According to vdW-DF-C09, ordered ZrS1.5Se0.5 (P3m1) has a cell volume (6 atoms) of 136.5 Å³ and a volume per atom of 22.75 Å³.
At the PET-OMat-S (machine-learned potential) level, Co3Pb (Cmcm) shows a unit cell volume (Z = 4) of 228.7 Å³ and a volume per atom of 14.29 Å³.
At the DFT-r2SCAN level, FePtNi2 (P4/mmm) shows a volume of the unit cell of 49.03 Å³, a number of formula units Z of 1 and a volume per atom of 12.26 Å³.
At the MS1 level, RuSbAs (Pmn21) shows a volume of the unit cell of 113.0 Å³ and a number of atoms in the cell of 6.